compound & space group & functional & result \\
\hline
La2Rh4P3 & I-4m2 & r²SCAN & energy above hull (E_hull) 9 meV per atom; cohesive energy Ec 5.66 eV per atom; total DOS at the Fermi energy 0.28 per eV per atom; band-structure Sommerfeld coefficient γ_band 6.03 mJ/(mol K²); calculated density 8.05 g/cm3 \\
ZrFeNiSi2 & I-4m2 & r²SCAN & energy above hull (E_hull) 25 meV per atom; cohesive energy Ec 5.55 eV per atom; total DOS at the Fermi energy 0.45 per eV per atom; band-structure Sommerfeld coefficient γ_band 5.30 mJ/(mol K²); calculated density 6.35 g/cm3 \\
CaZnIn & P6_3/mmc & r²SCAN & energy above hull (E_hull) 22 meV per atom; cohesive energy Ec 2.43 eV per atom; total DOS at the Fermi energy 0.34 per eV per atom; band-structure Sommerfeld coefficient γ_band 2.40 mJ/(mol K²); calculated density 5.12 g/cm3 \\
PdPt3Zn7 & Cmcm & r²SCAN & energy above hull (E_hull) 46 meV per atom; cohesive energy Ec 3.34 eV per atom; total DOS at the Fermi energy 0.26 per eV per atom; band-structure Sommerfeld coefficient γ_band 6.8 mJ/(mol K²); calculated density 11.7 g/cm3; ΔEf with SOC -0.464 eV per atom \\
UOBr & R-3m & r²SCAN+rVV10 & energy above hull (E_hull) 25 meV per atom; cohesive energy Ec 6.14 eV per atom; total DOS at the Fermi energy 0.05 per eV per atom; band-structure Sommerfeld coefficient γ_band 0.33 mJ/(mol K²); calculated density 8.25 g/cm3; ΔEf with SOC -2.671 eV per atom \\
Ti5Fe4Zn & P4/mmm & r²SCAN & energy above hull (E_hull) 17 meV per atom; cohesive energy Ec 4.57 eV per atom; total DOS at the Fermi energy 0.35 per eV per atom; band-structure Sommerfeld coefficient γ_band 8.2 mJ/(mol K²); calculated density 6.56 g/cm3 \\
NaPbCu2Br6 & C2/c & r²SCAN+U+rVV10 & energy above hull (E_hull) 63 meV per atom; total DOS at the Fermi energy 0.21 per eV per atom; band-structure Sommerfeld coefficient γ_band 5.0 mJ/(mol K²); calculated density 4.77 g/cm3; ΔEf with SOC -0.824 eV per atom \\
VAu5 & Cmmm & r²SCAN & energy above hull (E_hull) 39 meV per atom; cohesive energy Ec 3.68 eV per atom; total DOS at the Fermi energy 0.36 per eV per atom; band-structure Sommerfeld coefficient γ_band 5.04 mJ/(mol K²); calculated density 16.64 g/cm3; ΔEf with SOC -0.061 eV per atom \\